Simulation summary

Task: estimate the DFT-HSE06 result for orthorhombic K$_2$Mg$_3$SiP$_4$ in #21.
Answer: calculated E$_g$^dir 2.46 eV, ρ$_{calc}$ 2.06 g cm⁻³ and ΔE vs. competing phases 30 meV atom⁻¹

Q: What does DFT-HSE06 give for RaIn2Po4 in I422?
A: The calculated E$_g$^dir is 1.42 eV, the calculated band gap with SOC is 0.23 eV and the calculated minimum direct band gap with spin-orbit coupling is 0.75 eV.

Task: estimate the DFT-HSE06 result for trigonal La$_{13}$Gd$_3$O$_{23}$ in #156.
Answer: calculated E$_g$^dir 1.32 eV

Q: What does DFT-HSE06 give for Sr2CeNpN4 in P2/m?
A: The calculated E$_g$^dir is 0.93 eV.

Task: estimate the DFT-HSE06 result for monoclinic Mn$_4$Fe$_6$O$_{15}$ in #15.
Answer: calculated E$_g$^dir 2.43 eV, ρ$_{calc}$ 5.24 g cm⁻³ and ΔE vs. competing phases 30 meV atom⁻¹

Q: What does DFT-HSE06 give for monoclinic Cu$_2$(SO$_4$)$_3$ in #15?
A: The calculated E$_g$^dir is 1.55 eV and the calculated band gap with SOC is 1.49 eV.

Q: What does DFT-HSE06 give for rhombohedral Na$_3$PtPu$_3$S$_8$ in #166?
A: The calculated E$_g$^dir is 1.63 eV.

Task: estimate the HSE06 with spin-orbit coupling result for K2Sn2S5 in C2/c (on the r2SCAN+rVV10 structure).
Answer: calculated E$_g$^dir 2.62 eV